LaRh2Si (Cmcm, no. 63)
functional: r2SCAN
net moment per formula unit: 0.00 μB

Gd4Zr3O12 (P-1, no. 2)
functional: r2SCAN
net moment per formula unit: 0.00 μB